First-principles data

compound  space group  method  result
T2-MgAl2C2  P-3m1  PET-OMat-S (machine-learned potential)  unit cell volume (Z = 1) 57.70 Å³
Ru2TaNbC3  P-1  HSE06  unit cell volume 163.0 Å³; number of atoms in the cell 14; volume per atom 11.64 Å³
FeVO2(OH)2  P21  r2SCAN+rVV10  unit cell volume (Z = 2) 144.6 Å³
Y2Ir2In  P4/mbm  r²SCAN  unit cell volume 214.6 Å³; number of atoms in the cell 10
La4Pd3Sn4  R3  r²SCAN  unit cell volume (hexagonal axes, Z = 3) 884.7 Å³
KSe8  I-4m2  HSE06  unit cell volume 653.4 Å³; number of atoms in the cell 18; volume per atom 36.30 Å³
inverse spinel Mg2TiO4  Imma  r²SCAN  unit cell volume 299.6 Å³; number of formula units Z 4
TiCo2As2  P-3m1  r²SCAN  unit cell volume 72.51 Å³; number of formula units Z 1
IrGe  Pnma  r²SCAN  unit cell volume 125.0 Å³; number of formula units Z 4
BaNi2P4  Immm  r²SCAN  unit cell volume 245.7 Å³; number of formula units Z 2; volume per atom 17.55 Å³
SnS2  P42/nmc  r2SCAN+D3(BJ)  unit cell volume (Z = 2) 155.3 Å³; volume per atom 25.88 Å³
W2V3MoCr2  I4mm  PBEsol  unit cell volume 215.4 Å³; number of formula units Z 2
YCuAl  Pnma  r²SCAN  unit cell volume (12 atoms) 230.5 Å³
MgHg3O4  C2/m  r2SCAN+rVV10  unit cell volume 228.6 Å³; number of formula units Z 2
RbKAs3  Fmmm  r2SCAN+rVV10  unit cell volume (Z = 8) 1309 Å³; volume per atom 32.73 Å³
Cs3RbWSeO6  P3  PET-OMat-S+D3(BJ) (machine-learned potential)  unit cell volume 309.1 Å³; number of atoms in the cell 12
BaMgPd2Ag2  P-3m1  AM05  unit cell volume (Z = 1) 133.6 Å³
Y2MoO5  Pnma  r2SCAN+U  unit cell volume (Z = 4) 363.8 Å³; volume per atom 11.37 Å³
ZrMnSi  P4/nmm  r2SCAN+rVV10  unit cell volume (6 atoms) 94.62 Å³
ordered Si0.5Ge2.5N4  Pm  r²SCAN  unit cell volume 168.2 Å³; number of atoms in the cell 14
CaSnPbTe3  Imm2  r²SCAN  unit cell volume (12 atoms) 401.9 Å³
CrRh  Pmma  r²SCAN  unit cell volume 50.25 Å³; number of formula units Z 2
Ti6MgAlC2  P4/mmm  MACE-MPA-0 (machine-learned potential)  unit cell volume 147.7 Å³; number of atoms in the cell 10
NbCrP3  Cmc21  r2SCAN+rVV10  unit cell volume 294.2 Å³; number of formula units Z 4
LuAlWO6  P312  PET-MAD-S 1.6 (machine-learned potential)  unit cell volume (Z = 1) 102.4 Å³
Mg6Ga3SiGe2  C2  PBEsol  unit cell volume 466.1 Å³; number of atoms in the cell 24
PtSiCSn  P3m1  PBE  unit cell volume (Z = 2) 133.5 Å³
Pt2HfSi  Cmcm  r²SCAN  unit cell volume 254.2 Å³; number of formula units Z 4
Na2La2SnSe5  Cm  r2SCAN+rVV10  unit cell volume 561.4 Å³; number of formula units Z 2
ZnP3  R-3m  PET-OMat-S (machine-learned potential)  unit cell volume (hexagonal axes, 24 atoms) 421.8 Å³; volume per atom 17.58 Å³
K2Zn(CN)4  Fd-3m  PBE  unit cell volume (Z = 8) 2042 Å³
ordered Cs0.5K0.5HF2  I422  PBE+D3(BJ)  unit cell volume 270.2 Å³; number of atoms in the cell 16